First-principles data

## Na1 O2 S1 (P2/c)
r2SCAN results
hole effective mass along a direction 3° from [101]: 1.7 m_0
b-axis hole mass m_h,b: 5.3 m_0
hole effective mass along a direction 5° from [10−1]: 9.1 m_0

## Ca4 O9 Ta2 (P21/c), O vacancy (VO), site 4e at 0.2 0.7 0.63
HSE06 results
(2+/1+) defect level above the top of the valence band: 3.87 eV
(2+/1+) defect level below the bottom of the conduction band: 1.71 eV
(1+/0) defect level above the top of the valence band: 4.50 eV
(1+/0) defect level below the bottom of the conduction band: 1.08 eV
(0/1-) defect level above the top of the valence band: 5.30 eV
(0/1-) defect level below the bottom of the conduction band: 0.28 eV

## α-BaZn2As2 (Pnma), antisite Zn on the Ba sublattice (ZnBa), in the growth that favours it most
r²SCAN with HSE06 band edges results
E_form (E_F at midgap): 0.98 eV

## Al2 Co3 Cu1 Hf2 (P3m1)
r2SCAN results
mean Bader charge on hafnium atoms: 1.56 e
mean Bader charge on cobalt atoms: -1.55 e
mean Bader charge on copper atoms: -1.35 e
mean Bader charge on aluminum atoms: 1.43 e

## Mg1 O2 Sr1 (Pnma)
r2SCAN results
optical dielectric constant: 3.32
ionic contribution to the dielectric constant: 8.30
refr. index: 1.82
Δn: 0.006
normal-incidence reflectance below the band gap: 0.085
electronic dipole polarizability: 5.75 Å³ per formula unit

## P4 Rh1 Si4 (P1)
r2SCAN results
elastic stiffness constant C11: 169 GPa
elastic stiffness constant C12: 86.4 GPa
elastic stiffness constant C13: 67.6 GPa
elastic stiffness constant C22: 186 GPa
elastic stiffness constant C23: 69.8 GPa
elastic stiffness constant C33: 184 GPa

## Hf6 N1 Zn6 (Fd-3m)
r2SCAN results
incompressibility: 124 GPa

## N1 Pt2 Zr4 (Fd-3m)
r2SCAN results
calculated E_g: 0.00 eV

## Cr2 O16 P4 Pb3 (P21/c)
r²SCAN+U results
largest spin magnetic moment in an atom-centered sphere: 2.43 μB
avg. spin splitting (VBM − 1 eV to VBM): 0.013 eV
average spin splitting in the lowest 1 eV of unoccupied states: 0.019 eV
relative energy of the lowest-lying non-altermagnetic spin structure (lowest altermagnet taken as zero): 0.0 meV per magnetic atom

## Al1 P1 Rb1 (C2/m), +1.6% uniaxial strain along [010]
HSE06 results
electron effective mass: 0.45 m_0

## Ga2 Mg1 Te4 (R-3m)
r²SCAN+rVV10 shifted to the HSE06 gap results
ordinary-ray index of refraction at a wavelength of 589 nm: 3.06
n (E ∥ c, λ = 589 nm): 3.55

## Sr3Pt4Ga2 (C2/m)
r2SCAN results
cell volume per atom: 22.6 Å³/atom

## BiClTe on GaS
HSE06 with r²SCAN's spin-orbit shift results
calculated bandgap of GaS: 3.30 eV

## K2 O12 Sc1 Te3 (R-3m)
HSE06 results
calculated band gap in one spin channel: 3.85 eV

## La1 Si1 Ta1 (P4/nmm)
r2SCAN results
incompressibility: 74 GPa

## Ga2 O6 Si1 Zn1 (P42/nmc)
r2SCAN results
calculated smallest direct band-gap energy E_g,dir: 3.56 eV